DFT results

Crystal  Space group  Method  Site-projected magnetic moment of Eu [Bohr magnetons]
ZnEuCsO3  Cmcm  DFT (r2SCAN)  6.00